DFT results

tetragonal B1 H4 Na1 in P4₂/nmc, Ge atom occupying a B lattice site (GeB), Δμ from equilibrium with the host's decomposition products by r2SCAN with HSE06 band edges → defect formation energy with EF halfway between the VBM and CBM 2.61 eV